First-principles data

## MgK3Rb3Br8 (R-3m)
r2SCAN+rVV10 shifted to the HSE06 gap results
onset of direct absorption at 1 per μm: 5.34 eV
calculated onset above band gap: 0.04 eV
onset of direct absorption at 10 per μm: 6.33 eV
direct absorption at 589 nm: 0.00 per μm
efficiency of an ideal solar cell 0.5 μm thick by direct absorption: 0.0 %

## Rb3As2Cl9 (P-3m1)
r2SCAN+rVV10 shifted to the HSE06 gap results
onset of direct absorption at 1 per μm: 3.10 eV
calculated onset above band gap: 0.04 eV
onset of direct absorption at 10 per μm: 3.41 eV
direct absorption at 589 nm: 0.00 per μm
efficiency of an ideal solar cell 0.5 μm thick by direct absorption: 3.4 %

## CaKRbCl4 (I4mm)
r2SCAN+rVV10 shifted to the HSE06 gap results
onset of direct absorption at 1 per μm: 6.37 eV
calculated onset above band gap: 0.16 eV
onset of direct absorption at 10 per μm: 7.19 eV
direct absorption at 589 nm: 0.00 per μm
efficiency of an ideal solar cell 0.5 μm thick by direct absorption: 0.0 %

## KFe(SO5)(SO4) (P21/m)
r2SCAN+U shifted to the HSE06 gap results
onset of direct absorption at 1 per μm: 2.77 eV
calculated onset above band gap: 0.00 eV
onset of direct absorption at 10 per μm: 2.79 eV
direct absorption at 589 nm: 0.00 per μm
efficiency of an ideal solar cell 0.5 μm thick by direct absorption: 7.3 %

## C16H14N6O (P-1)
r2SCAN+rVV10 shifted to the HSE06 gap results
onset of direct absorption at 1 per μm: 4.87 eV
calculated onset above band gap: 0.06 eV
onset of direct absorption at 10 per μm: 5.00 eV
direct absorption at 589 nm: 0.00 per μm
efficiency of an ideal solar cell 0.5 μm thick by direct absorption: 0.0 %